Q: What does r2SCAN+rVV10 give for Rb3Ce2CrS6 (C2/m)?
A: The DOS effective mass md* of the conduction band is 5.0 m0, the effective density of states for electrons at T = 300 K is 2.8e+20 cm^-3, the energy offset of the next same-spin conduction band is 0.00 eV, the energy of the opposite-spin conduction band minimum above the CBM is 0.52 eV, the effective hole mass is 48 m0 and the mh* (DOS) is 14 m0.

Q: What does r2SCAN meta-GGA give for Gd3Cu3Sb4 (I-43d)?
A: The total magnetic moment per atom is 0.7 Bohr magnetons per atom.

Q: What does DFT (PBEsol) give for ZnHfO3 (Pnma)?
A: The conduction-band effective mass is 0.35 m0.

Task: estimate the HSE06 hybrid DFT result for O-site B in ferroelectric orthorhombic hafnium oxide (on the 4a site, fractional coordinates 0.13, 0.43, 0.36) (remark: further charges may be stable).
Answer: ZPL energy for hole capture by the +2 charge state 3.86 eV, reorganization energy for hole capture by the q = +2 defect 1.47 eV, emission maximum assuming radiative hole capture by a center of charge +2 2.39 eV and luminescence band width at 300 K for capture of a hole by the defect with charge +2 0.83 eV

Task: estimate the r2SCAN meta-GGA result for CsNi(CN)2Br (I4/mmm).
Answer: energy above hull (E_hull) 161 meV per atom, cohesive energy 4.92 eV per atom and density ρ 3.67 g cm⁻³

Q: What does r2SCAN meta-GGA give for Y2GaSn (P21/m)?
A: The bare Drude plasma energy is 3.35 eV, the minimum unscreened plasma energy over polarizations is 2.06 eV, the position of the lowest plasmon resonance is 13.53 eV, the absorptance averaged over the solar spectrum in the opaque limit is 53 %, the VLT (10 nm film) is 32 % and the hyperbolic bandwidth is 0.00 eV.

Task: estimate the r2SCAN meta-GGA result for ScZrPt2 (Amm2).
Answer: lightness in the CIE L*a*b* color space 75, CIELAB a* 0.00, yellowness (b*) -3 and CIELAB chroma 3

Q: What does r2SCAN meta-GGA give for Zr6MnBi2 (P-62m)?
A: The shear modulus μ is 51 GPa and the Young's modulus is 132 GPa.

Task: estimate the r2SCAN+U result for Ba3Ta4MoO15 (P4/mbm).
Answer: total magnetic moment per atom 0.0 Bohr magnetons per atom

Q: What does r2SCAN meta-GGA give for Zr2Ti19Al39(101) (Pmm2)?
A: The surface formation energy is 1.9 J/m2.

Q: What does r2SCAN with HSE06 band edges give for F on O's site in Bi2SiO5 (Cmc21) (site 8b at 0.25 0.49 0.22)?
A: The luminescence band width at 300 K for capture of a hole by the defect with charge 0 is 0.68 eV.

Task: estimate the r2SCAN meta-GGA result for Ba3Ni4In4 (I-43m).
Answer: bare Drude plasma energy 2.87 eV, position of the lowest plasmon resonance 10.42 eV, LSPR quality factor −ε′/ε″ (λ = 633 nm) 0.24, absorptance averaged over the solar spectrum in the opaque limit 44 %, VLT (10 nm film) 31 % and average interband ε₂ between 800 and 2500 nm 31

Q: What does r2SCAN meta-GGA give for La3CuO2S3 (Pnma)?
A: The phonon contribution to the Helmholtz free energy (T = 50 K) is 38 meV per atom, the phonon contribution to the Helmholtz free energy (T = 100 K) is 35 meV per atom, the phonon contribution to the Helmholtz free energy (T = 200 K) is 19 meV per atom, the phonon contribution to the Helmholtz free energy (T = 298 K) is -7 meV per atom, the phonon contribution to the Helmholtz free energy (T = 600 K) is -129 meV per atom and the phonon contribution to the Helmholtz free energy (T = 1000 K) is -350 meV per atom.

Task: estimate the r2SCAN shifted to the HSE06 gap result for Zr2FeNiSb2 (R3m).
Answer: ordinary refractive index at 589 nm 6.21 and refractive index nc at 589 nm 6.08

Q: What does r2SCAN meta-GGA give for Ca3BN3 (P4/mmm) (remark: without LO-TO splitting)?
A: The highest phonon wavenumber at q = 0 (without LO–TO splitting) is 1723 1/cm.

Task: estimate the r2SCAN with HSE06's shift result for amorphous Al70Hf22Si8 oxynitride with 34% N (remark: a learned potential made the glass).
Answer: theoretical optical band gap Eg from the Tauc plot 4.287 eV and refractive index at 633 nm 1.971